Crystal & Space group & Method & Redness a* less yellowness b* \\
\hline
FeGa$_{2}$Al$_{6}$ & P$\bar{6}$2m & r²SCAN+rVV10 & 3.3 \\